[DFT-PBE] alpha-GeTe (R3m): unit cell volume (hexagonal axes, Z = 3) = 168.9 Å³, volume per atom = 28.14 Å³
[DFT-r2SCAN] Ca4Gd3At17 (P1): unit cell volume (Z = 1) = 1208 Å³
[DFT-PBEsol] Hf2TiGeO8 (Cmmm): volume of the conventional unit cell (24 atoms) = 267.1 Å³, volume per atom = 11.13 Å³
[PET-OMat-S (machine-learned potential)] ZnGaSnBi2Sb (Imm2): cell volume V (12 atoms) = 411.1 Å³
[DFT-r2SCAN] Sr6HgRe12O48 (P-3): cell volume V (67 atoms) = 1274 Å³
[r2SCAN+rVV10] Ce4ZrO10 (R-3m): cell volume (hexagonal axes) = 576.5 Å³, number of formula units Z = 3
[DFT-r2SCAN] ThGe (P6_3/mmc): cell volume (Z = 2) = 116.6 Å³, volume per atom = 29.14 Å³
[DFT-PBEsol] Ga2Al2BN5 (Imm2): volume of the conventional unit cell = 196.1 Å³, number of formula units Z = 2
[DFT-PBEsol] PdNiSi2 (P2_1/m): unit cell volume (Z = 2) = 105.9 Å³
[DFT-r2SCAN] Ca3Ga2N4 (C2/c): unit-cell volume (36 atoms) = 490.7 Å³
[DFT-PBEsol] In3P2As (P3m1): volume of the conventional unit cell (6 atoms) = 157.9 Å³
[rVV10] C15 HoIr2: volume of the conventional unit cell (Z = 8) = 444.2 Å³